{"formula": "ordered Mg₀.₂Zn₀.₈S", "sg": "I4̄m2, tetragonal", "xc": "DFT (PBEsol)", "mean electron mass [electron masses]": 0.18}
{"formula": "Cs2Sn(PO4)2", "sg": "P-3", "xc": "DFT (r2SCAN)", "mean electron mass [electron masses]": 0.61}
{"formula": "Rb₂TlI₃", "sg": "Immm, orthorhombic", "xc": "DFT (PBEsol)", "remark": "doubtful", "mean electron mass [electron masses]": 0.43}
{"formula": "LuCuO₃", "sg": "Pbcm, orthorhombic", "case": "applied [010]–[001] shear of +0.75%", "xc": "DFT (r2SCAN)", "remark": "doubtful", "mean electron mass [electron masses]": 2.97}
{"formula": "K₃LuBr₆", "sg": "R3, rhombohedral", "xc": "DFT-LDA", "mean electron mass [electron masses]": 0.36}
{"formula": "C10HgMn2O10", "sg": "P-1", "xc": "rev-vdW-DF2", "mean electron mass [electron masses]": 2.62}
{"formula": "Cd₃Sn₃Se₅Te", "sg": "P3m1, trigonal", "xc": "DFT (PBEsol)", "mean electron mass [electron masses]": 0.71}
{"formula": "RaScAtO₆", "sg": "P312, trigonal", "xc": "DFT (r2SCAN)", "mean electron mass [electron masses]": 0.71}
{"formula": "ordered Ga₀.₅Al₀.₅Sb", "sg": "Pmc2₁, orthorhombic", "xc": "DFT (PBEsol)", "remark": "doubtful", "mean electron mass [electron masses]": 0.13}
{"formula": "CsCuScF₆", "sg": "Imma, orthorhombic", "xc": "DFT (r2SCAN)", "mean electron mass [electron masses]": 18.00}
{"formula": "lithium metatantalate (LiTaO₃)", "sg": "C2/m, monoclinic", "xc": "DFT (r2SCAN)", "mean electron mass [electron masses]": 2.70}
{"formula": "NaOH", "sg": "Pbcm", "xc": "DFT (r2SCAN)", "mean electron mass [electron masses]": 0.46}